First-principles data

Within PET-OMAD-S (machine-learned potential), Cd3Hg3Se5Te (P3m1) is found to have a unit cell volume of 352.9 Å³ and a number of formula units Z of 1. Within LDA, In4IrCu (No. 123) is found to have a unit cell volume (Z = 1) of 121.4 Å³. HgNi (No. 221) was studied in GGA-PBEsol, where its unit-cell volume equals 29.69 Å³ and its number of formula units Z equals 1. Within r²SCAN, sodium borofluoride (No. 82) is found to have a volume of the conventional unit cell (Z = 2) of 146.9 Å³. In4Te2SeS (No. 8) was studied in r²SCAN+D3(BJ), where its cell volume equals 510.7 Å³ and its number of formula units Z equals 2. Ta2BiInO8 (No. 2) was studied in GGA-PBEsol, where its unit cell volume equals 304.0 Å³ and its number of atoms in the cell equals 24. Within PBE+D3(BJ), Bi2SbAsSe3Te3 (No. 6) is found to have a volume of the unit cell of 573.0 Å³, a number of atoms in the cell of 20 and a volume per atom of 28.65 Å³. Pt5HfY4 (No. 123) was studied in GGA-PBEsol, where its volume of the conventional unit cell equals 200.2 Å³ and its number of atoms in the cell equals 10. MoFeO3 (No. 155) was studied in r²SCAN+U, where its volume of the conventional unit cell (hexagonal axes, Z = 12) equals 664.2 Å³. Th2Se5 (No. 60) was studied in r²SCAN+D4, where its unit cell volume equals 684.6 Å³, its number of atoms in the cell equals 28 and its volume per atom equals 24.45 Å³. Ti3P (No. 223) was studied in GGA-PBEsol, where its unit cell volume (8 atoms) equals 114.4 Å³. Zn2CdSeTe2 (No. 8) was studied in GGA-PBEsol, where its unit-cell volume (12 atoms) equals 333.7 Å³. V8N5 (No. 65) was studied in PET-OMat-S (machine-learned potential), where its unit-cell volume (26 atoms) equals 263.4 Å³. CdNi2Pr2 (No. 127) was studied in r²SCAN, where its cell volume V (Z = 2) equals 218.4 Å³. Within r²SCAN, gadolinium oxyselenide (No. 139) is found to have a unit cell volume of 182.1 Å³ and a number of atoms in the cell of 10. Ti2GeO2 (No. 12) was studied in r²SCAN, where its volume of the unit cell (40 atoms) equals 496.4 Å³ and its volume per atom equals 12.41 Å³.